[r2SCAN] CdMgSe2 (P-4m2), at the lattice parameters of MgCdS2: direction-averaged optical dielectric constant = 5.201, isotropically averaged refractive index n(λ → ∞) = 2.281, n_e − n_o = -0.014
[r2SCAN] IrRuSrGe2 (I-4m2): avg. Bader charge (Sr) = 1.41 e, avg. Bader charge (Ru) = -0.42 e, avg. Bader charge (Ir) = -0.97 e, avg. Bader charge (Ge) = -0.01 e
[r2SCAN] Au2PdRhBa8 (P2/m): partial DOS of Ba 5d states at E_F per eV and Ba atom = 0.46, partial DOS of Rh 4d states at E_F per eV and Rh atom = 0.11, partial DOS of Pd 4d states at E_F per eV and Pd atom = 0.038, partial DOS of Au 5d states at E_F per eV and Au atom = 0.016
[r2SCAN] ZnBiRbF6 (P-31c): splitting of the top two valence bands = 0.00 eV
[r2SCAN] La6C2NS3 (C2/m): bulk modulus K = 94 GPa
[r²SCAN+rVV10] CoPt(001) (P4/mmm)/Cu2CdSiTe4(001) (I-42m) interface: shortest film–substrate distance = 2.49 Å, interfacial dipole = -0.114 eV
[r²SCAN+rVV10] CoNi2S6 (C2/m): (ρλ)_max (worst transport axis) = 64.6 ×10⁻¹⁶ Ω m²
[PET-OMat-S (machine-learned potential)] V5S4 (I4/m): E_f = -0.91 eV atom⁻¹